Hf3 Nb1 O8 (Pm-3m) was studied in DFT-PBEsol, where its volume of the unit cell (12 atoms) equals 126.7 Å³.
Within DFT-PBEsol, Fe16 Sc1 Ti3 Zr4 (P-43m) is found to have a unit-cell volume (24 atoms) of 316.6 Å³.